Calculated properties

[r²SCAN] lanthanum magnesium platinum germanide La₂MgPt₃Ge₄ (P4̄m2): states at the Fermi level per eV per atom of its element (La 5d) = 0.48, states at the Fermi level per eV per atom of its element (La 4f) = 0.10, states at the Fermi level per eV per atom of its element (Pt 5d) = 0.26, states at the Fermi level per eV per atom of its element (Ge 4s) = 0.072, states at the Fermi level per eV per atom of its element (Ge 4p) = 0.33
[r²SCAN] actinium molybdenum nitride Ac₃MoN₅ (I4/mcm): energy above hull = 0.0 meV/atom, cohesive energy = 5.79 eV/atom, density = 9.08 g/cm³, formation energy with spin-orbit coupling = -1.324 eV/atom
[r2SCAN+U] iron platinum indium oxide FePtInO₆ (P4₂nm): shear modulus = 61.5 GPa, Young's modulus = 166 GPa, Poisson ratio = 0.35, density = 7.44 g/cm³, hydrostatic bulk modulus = 178 GPa, universal anisotropy index = 3.9
[r²SCAN] Sc-Ti-Ir compound Sc₃TiIr₄ (P4/mmm): bulk modulus = 187 GPa
[PET-OMat-S (machine-learned potential)] AuNi₂IO₆ (R3): shear modulus (Hill average) = 31.40 GPa, Young's modulus (Hill average) = 86.29 GPa, elastic constant C11 = 193.1 GPa, elastic constant C12 = 104.8 GPa, elastic constant C13 = 73.07 GPa, elastic constant C33 = 154.4 GPa
[r2SCAN+rVV10] Hf (0001)/YF₃ (010) (β-YF3 type): spacing = 1.33 Å
[GW (G0W0@r2SCAN)] Sn₃S₅Se (R3): theoretical band gap = 2.29 eV
[GGA-PBEsol] zirconium titanium oxide ZrTi₂O₆ (Cm), under 7.5 GPa: static permittivity = 31.5